{"compound": "Mg5AgIn6", "space_group": "Immm", "method": "r²SCAN", "unit cell volume [Å³]": 533.5, "number of atoms in the cell": 24}
{"compound": "GaAl5P5As", "space_group": "Cm", "method": "r²SCAN", "unit cell volume (24 atoms) [Å³]": 501.3}